rVV10 predicts that MoV2S5Te [P3m1] (remark: another spin order may be lower) has a total spin moment of 1.62 μB/formula unit.
r²SCAN gives Y5La4 [I4/mmm] a total spin moment of 2.0 μB/formula unit.
r²SCAN gives Li3Rh2Zn4 [P-3m1] a total spin moment of 0.00 μB/formula unit.
HSE predicts that BeSr2P2 [Cmc2_1] has a total spin moment of 0.00 μB/formula unit.
HSE predicts that Pt2SeS [P-4m2] has a total spin moment of 0.00 μB/formula unit.
r²SCAN gives cubic strontium chloride a total spin moment of 0.00 μB/formula unit.
PBEsol+SOC predicts that Al5Cu4Mn [P4/mmm] (remark: another spin order may be lower) has a total spin moment of 1.05 μB/formula unit.
r²SCAN predicts that ScRhH [P4/mmm] has a total spin moment of 0.00 μB/formula unit.
r²SCAN+rVV10 gives germanium tetrafluoride [I-43m] a total spin moment of 0.00 μB/formula unit.
GGA-PBE predicts that lithium aluminum selenide [Pna2_1] has a total spin moment of 0.00 μB/formula unit.
r²SCAN+rVV10 predicts that IrHfAgS4 [Ima2] has a total spin moment of 0.00 μB/formula unit.
r²SCAN predicts that Cu4TlS3 [P4/mmm] has a total spin moment of 0.00 μB/formula unit.
HSE gives V2TiO4 [Fd-3m] a total spin moment of 0.00 μB/formula unit.
r²SCAN+rVV10 gives HfCs2Se2S [Cmcm] a total spin moment of 0.00 μB/formula unit.
rev-vdW-DF2 predicts that VTiZr2S8 [P-3m1] (remark: another spin order may be lower) has a total spin moment of 1.01 μB/formula unit.
revPBE gives Co4Ni5V [P4/mmm] (remark: another spin order may be lower) a total spin moment of 8.27 μB/formula unit.
EV93 gives LiY2RuO6 [P21/c] (remark: another spin order may be lower) a total spin moment of 3.0 μB/formula unit.
r²SCAN+U gives Mo3O4(OH)2 [P21/c] a total spin moment of 0.00 μB/formula unit.
GGA-PBEsol gives half-Heusler NiTmSb (remark: other calculations of this phase find no net moment) a total spin moment of 1.71 μB/formula unit.
PBE+U predicts that PbGa5EuBa4 [Amm2] has a total spin moment of 0.00 μB/formula unit.
PBE+U predicts that V2Co3Na7O12 [C2] (remark: another spin order may be lower) has a total spin moment of 1.99 μB/formula unit.
r²SCAN+U gives VTiZrO6 [P2_12_12_1] a total spin moment of 1.00 μB/formula unit.
r²SCAN gives IrRbS2 [R3m] a total spin moment of 0.00 μB/formula unit.
GGA-PBE predicts that Ta5Co3B [P63/mcm] has a total spin moment of 0.00 μB/formula unit.